Crystal	Symmetry	Case	Theory	Result
Y2ScAu3	P4/mmm	-	r²SCAN	states at the Fermi level 0.56 per eV per atom
dhcp Al	-	neutral lattice vacancy (site 1 of 2), 36-atom supercell	r²SCAN	mean outward shift of the defect site's first shell of neighbours -0.029 Å; largest shift of a host atom 0.038 Å
Fm-3m LiI(100) on P21/m ZrSe3(001)	-	-	r2SCAN+rVV10 with HSE06 band edges	valence offset (film less substrate) -0.48 eV; conduction offset (film less substrate) 3.53 eV
SnBi4Te7	P-3m1, trigonal	-	HSE	calculated least direct gap 0.67 eV
In4Sn3O12	P1	In on Sn's site, site 1a at 0.26 0.08 0.54, in the growth that favours it most	r2SCAN with HSE06 band edges	formation energy with Fermi level in mid gap 1.17 eV
ordered Ga0.5Al1.5O3	P-1, triclinic	nitrogen-for-oxygen substitution, lattice site 2i, frac. coords [0.26, 0.51, 0.0]	r2SCAN with HSE06 band edges	unpaired electrons (charge +1) 0.00; unpaired electrons (charge 0) 1; unpaired electrons (charge -1) 0.00
AgAsTeO6	P-31c, trigonal	temperature: 600 K	r²SCAN	median speed (heat carriers along the best direction) 2.1 km/s; median lifetime (heat carriers along the best direction) 1.1 ps
LaAgS2O8	P-3m1, trigonal	-	r²SCAN	shear modulus 10.8 GPa; Young's modulus 30.8 GPa; Poisson ratio 0.42; density 4.04 g/cm³; hydrostatic bulk modulus 63.2 GPa; universal anisotropy index 2.9
Ti8CN7	Fm-3m, cubic	-	isotropic Eliashberg theory in r2SCAN	superconducting temperature by isotropic Eliashberg theory 7.4 K
MgScNpO6	P-31c	-	r2SCAN shifted to the HSE06 gap+SOC	calculated onset above band gap 0.01 eV; onset of direct absorption at 10 per μm 3.94 eV; direct absorption at 589 nm 0.00 per μm; efficiency of an ideal solar cell 0.5 μm thick by direct absorption 9.7 %
Al6WZr	P4/mmm, tetragonal	-	r²SCAN	elongation of the equilibrium shape 1.18; flatness of the equilibrium shape 1; share of the equilibrium shape on its main form of face 36 %; mean surface energy of the equilibrium shape 1.64 J/m²; formation energy of a 5 nm particle -0.125 eV per atom; sphericity of the equilibrium shape 0.94
atokite (SnPd3)	-	-	r²SCAN	mean on site force constant (Pd) 115 N/m; mean on site force constant (Sn) 105 N/m